Computed values

Calculations on erbium orthophosphate (space group #141) with r²SCAN shifted to the HSE06 gap yield a n⊥c (λ = 589 nm) of 1.72 and a refractive index nc at 589 nm of 1.79. When ErPO4 (I41/amd) is measured, the refractive index is 1.676 (at 589 nm, in the basal plane) and the refractive index is 1.852 (at 589 nm, along c).
With r²SCAN+U+rVV10 shifted to the HSE06 gap, we obtain for MnBr2Cl2 (space group #15) a refractive index at 589 nm in a direction 34° from the a axis of 0.22, a refractive index n for 589 nm light polarised at 22° to the c axis of 1.77 and a n (E ∥ b, λ = 589 nm) of 2.75.
Calculations on NaYTe2 (space group #166) with r²SCAN+rVV10 shifted to the HSE06 gap yield a n⊥c (λ = 589 nm) of 2.93 and a refractive index nc at 589 nm of 2.67.
With r²SCAN+U shifted to the HSE06 gap, we obtain for Ce2NBr3 (space group #88) a n⊥c (λ = 589 nm) of 2.03 and a refractive index nc at 589 nm of 2.07.
Calculations on Cs2LaBiS4 (space group P2/m) with r²SCAN+rVV10 shifted to the HSE06 gap yield a refractive index at 589 nm approximately along c* of 2.47, a refractive index at 589 nm in a direction 4° from the a axis of 2.65 and a n (E ∥ b, λ = 589 nm) of 2.70.
With r²SCAN+U shifted to the HSE06 gap, we obtain for Na2SrVO(PO4)2 (space group #62) a refractive index na at 589 nm of 1.70, a n (E ∥ b, λ = 589 nm) of 1.68 and a refractive index nc at 589 nm of 1.77.
With r²SCAN shifted to the HSE06 gap, we obtain for PbTm2S4 (space group #62) a refractive index na at 589 nm of 2.80, a n (E ∥ b, λ = 589 nm) of 2.82 and a refractive index nc at 589 nm of 2.81.
Calculations on La(OH)2Cl (space group #62) with r²SCAN shifted to the HSE06 gap yield a refractive index na at 589 nm of 1.82, a n (E ∥ b, λ = 589 nm) of 1.83 and a refractive index nc at 589 nm of 1.81.
Calculations on KFeSe2 (space group #15) with r²SCAN+rVV10 shifted to the HSE06 gap yield a n (E ∥ b, λ = 589 nm) of 2.72, a refractive index at 589 nm in a direction 49° from the a axis of 2.86 and a refractive index n for 589 nm light polarised at 25° to the c axis of 3.17.
With r²SCAN+rVV10 shifted to the HSE06 gap, we obtain for C5H3Ag2N3O5 (space group P21/c) a refractive index at 589 nm in a direction 45° from the a axis of 1.81, a n (E ∥ b, λ = 589 nm) of 1.94 and a refractive index n for 589 nm light polarised at 41° to the c axis of 2.10.
With r²SCAN shifted to the HSE06 gap, we obtain for RbTlCO3 (space group #12) a refractive index n for 589 nm light polarised at 65° to the c axis of 1.72, a n (E ∥ b, λ = 589 nm) of 1.82 and a refractive index at 589 nm in a direction 25° from the a axis of 1.87.
With r²SCAN+rVV10 shifted to the HSE06 gap, we obtain for Rb2BaZn2S4 (space group #12) a refractive index at 589 nm approximately along c* of 2.08, a n (E ∥ b, λ = 589 nm) of 2.13 and a refractive index at 589 nm in a direction 8° from the a axis of 2.14.
With r²SCAN+U+rVV10 shifted to the HSE06 gap, we obtain for TlMn2In2Cl7 (space group C2/m) a n (E ∥ b, λ = 589 nm) of 2.08, a refractive index n for 589 nm light polarised nearly normal to the b–c plane of 2.09 and a refractive index n for 589 nm light polarised at 7° to the c axis of 2.11.
Calculations on RbK2PbCl5 (space group Immm) with r²SCAN shifted to the HSE06 gap + SOC yield a refractive index na at 589 nm of 1.87, a n (E ∥ b, λ = 589 nm) of 1.72 and a refractive index nc at 589 nm of 1.75.
Calculations on FrAcO2 (space group P63/mmc) with r²SCAN shifted to the HSE06 gap yield a n⊥c (λ = 589 nm) of 2.00 and a refractive index nc at 589 nm of 1.96.
With r²SCAN shifted to the HSE06 gap, we obtain for Cs2ScF5 (space group #123) a n⊥c (λ = 589 nm) of 1.47 and a refractive index nc at 589 nm of 1.45.